Computed values

r²SCAN+rVV10 predicts that Cs2Li2PaSe4 in C2/m has a magnetic moment of 0.00 μB/atom.

DFT-HSE06 gives MgS in F-43m a calculated direct band gap of 4.557 eV.

DFT-r2SCAN predicts that VPd6Te in P4/mmm has a magnetic moment of 0.00 μB/atom.

r²SCAN+U+rVV10 predicts that CsMn4Cl9 (cesium manganese chloride) in I41/a (at T = 300 K) has a phonon frequency below which 50% of the heat is carried for a grain size of 100 nm of 29 cm⁻¹ and a phonon frequency below which 90% of the heat is carried for a grain size of 100 nm of 95 cm⁻¹.

DFT-r2SCAN gives Ti2MnPt intermetallic in Fm-3m a nearest-neighbour bond length d(Ti–Mn) of 2.70 Å and a nearest-neighbour bond length d(Ti–Pt) of 2.70 Å.

r²SCAN+rVV10 predicts that C14H22Cd2N6O12 in P-1 has a bulk modulus K of 21 GPa.

HSEsol gives a (111)-oriented surface of Ra2Sn intermetallic in Fm-3m (19.6 Å thick film) a calculated direct band gap of 0.629 eV.

GW (G0W0@r²SCAN) gives Ag2ScGaS4 (silver scandium gallium sulfide) in I-42m a calculated energy band gap of 2.73 eV.

DFT-r2SCAN predicts that RbSiH5 in Ima2 has an E_hull of 38 meV per atom, a cohesive energy of 2.57 eV per atom and a crystal density of 2.08 g/cc.

r²SCAN+rVV10 predicts that FrNdSe2 (francium neodymium selenide) in R-3m has an energy separation between the two highest valence bands of 0.00 eV.

DFT-r2SCAN gives Y3SnN (yttrium tin nitride) in Pm-3m a crystal density of 6.032 g/cc and a unit-cell edge length a of 4.791 Å.

r²SCAN + SOC predicts that Sr2Bi2O2S3 in C2/m has an intrinsic Seebeck coefficient at 900 K of 134 μV/K.

r²SCAN shifted to the HSE06 gap gives PbBiO2I in Cmcm a direct optical absorption onset E_onset at 1 μm⁻¹ of 3.42 eV, a calculated energy difference ΔE (absorption onset minus band gap) of 0.59 eV, a direct optical absorption onset E_onset at 10 μm⁻¹ of 3.75 eV, a direct optical absorption coefficient α at λ = 589 nm of 0.00 per μm and an ideal solar conversion efficiency of a 0.5 micron thick PV cell without phonon-assisted absorption of 1.3 %.

DFT-r2SCAN predicts that CaAg2In in P63/mmc has a colour parameter L* of 81, a CIELAB a* (+ red, − green) of 16, a b* value of 9 and a C* (CIELAB color) of 18.

r²SCAN+rVV10 predicts that SnSe (tin selenide) in I4/m (at T = 300 K) has a grain-interior phonon thermal conductivity parallel to a at 100 nm grain size of 0.50 W/(m·K), a lattice contribution to the thermal conductivity along b within one grain of size 100 nm of 0.50 W/(m·K) and a phonon thermal conductivity in the c direction inside one 100 nm grain of 2.0 W/(m·K).

r²SCAN with HSE06 band edges predicts that V on La's site in La2O2Se in P-3m1 (in the growth that favours it most) has a formation energy E_f of the defect with charge 0 for a Fermi level at the top of the valence band of 1.75 eV, a formation energy E_f of the defect with charge -1 for a Fermi level at the top of the valence band of 3.95 eV and a formation energy E_f of the defect with charge -2 for a Fermi level at the top of the valence band of 6.96 eV.

DFT-PBEsol gives CsVOBr2Cl2 in C2 (remark: doubtful) an orientationally averaged effective hole mass (harmonic average) of 2.226 m₀.

DFT-HSE06 gives TiAsO4F in C2/m an average of the 8 shortest interatomic distances from the Ti site of 2.269 Å.

DFT-r2SCAN gives BaSn2 intermetallic in P-3m1 a shear modulus of elasticity of 22 GPa and an elastic modulus of 55 GPa.

GFN1-xTB (tight binding) gives a neutral Si-on-C antisite (next to 3 Si and 1 Sn) in SnSi4C3Ge2 in P3m1 (30-atom host supercell) a DOS within ~0.4 eV of EF of 0.154 states/eV per atom.

r²SCAN+rVV10 gives KLiLaTe4 (potassium lithium lanthanum telluride) in P4/nmm a La quadrupolar asymmetry parameter ηQ of 0.00, a La NQCC (absolute value) of 4.51 MHz and a frequency of the uppermost La NQR line of 0.966 MHz.

r²SCAN and r²SCAN+rVV10 gives BeGeSb2 in I-42d an optical permittivity ε_opt of 14.2, an ε0 − ε∞ of 0.49, a refr. index of 3.77, a double refraction of 0.055, a below-gap reflectance of 0.337 and an electronic polarizability αe of 19.5 Å³ per formula unit.

r²SCAN+rVV10 predicts that KBiSnCl6 (potassium bismuth tin chloride) in P42nm has a barycentre of the filled part of the Sn 5s band referenced to the valence band edge Ev of -4.70 eV, a number of electrons in occupied 5p states per Sn atom of 1.3, a number of electrons in occupied 3p states per Cl atom of 5.5 and a barycentre of the filled part of the Cl 3p band referenced to the valence band edge Ev of -2.61 eV.

DFT-r2SCAN gives a (100)-oriented surface of CaAuZn3 intermetallic in I4mm (8.1 Å thick film) an electron work function of 3.58 eV.

DFT-r2SCAN predicts that Sr8Pt2Au3 intermetallic in Cmmm has a real part of the dielectric function at 633 nm of -7.9 and an ε2 at 633 nm of 8.3.

r²SCAN+rVV10 gives Rb2KHg2Cl7 (rubidium potassium mercury chloride) in I4/mmm a nearest-neighbour bond length d(Hg–Cl) of 2.57 Å, a nearest-neighbour bond length d(Rb–Cl) of 3.22 Å and a nearest-neighbour bond length d(K–Cl) of 3.58 Å.

DFT-r2SCAN predicts that SrGeP2 in I-42d has a principal component of the electric field gradient at the strontium site of 5.93 ×10²¹ V/m², a Sr quadrupolar asymmetry parameter ηQ of 0.00, a Sr NQCC (absolute value) of 43.7 MHz, a frequency of the uppermost Sr NQR line of 7.29 MHz, a principal component of the electric field gradient at the germanium site of 6.06 ×10²¹ V/m² and a Ge quadrupolar asymmetry parameter ηQ of 0.00.

r²SCAN+U gives a (101)-oriented surface of Sr5Cu2O8 (strontium copper oxide) in I4/mmm (remark: may be polar) a surface energy γ of 1.16 J/m^2.

r²SCAN with HSE06 band edges predicts that Sc vacancy in ScNbO4 in Pnc2 has a (0/2+) defect level above the top of the valence band of 1.27 eV and a (0/2+) defect level below the bottom of the conduction band of 3.65 eV.

DFT-HSE06 predicts that MgGeSe2 in P-3m1 has a calculated min. direct gap of 1.35 eV and a calculated band gap in the presence of spin-orbit coupling of 1.33 eV.

DFT-HSE06 gives AgBiSCl2 in Cmcm a calculated energy band gap of 1.97 eV.

r²SCAN+rVV10 gives La5Zn2O2 (lanthanum zinc oxide) in Ima2 an elongation ratio of the Wulff shape of 1, a degree of flatness of the equilibrium particle shape of 1.039, a percentage of total facet area from the dominant form in the equilibrium morphology of 15 %, a mean specific surface energy of the Wulff polyhedron of 1.00 J/m^2, a formation energy ΔEf for a 5 nm crystallite of -1.266 eV per atom and a sphericity of the equilibrium crystal shape of 0.97.